Calculated properties

Task: estimate the full matrix elements in PBEsol, on HSE06's bands result for zinc-blende MgTe.
Answer: full-matrix-element hole mobility 38 cm²/Vs

Task: estimate the rVV10 result for HfNb3S6Te2 (P3m1).
Answer: formation energy -1.03 eV atom⁻¹

Q: What does DFT-r2SCAN give for BeAl2O4 (Pnma) (at 600 K)?
A: The median mean free path of heat carriers is 17 nm, the median phonon group velocity (heat-carrying modes) is 6.3 km s⁻¹ and the median τ_ph (heat carriers) is 2.4 ps.

Task: estimate the r2SCAN and r2SCAN+rVV10 result for C6H6CaCl2N2O (Pc).
Answer: static dielectric constant ε_0 4.2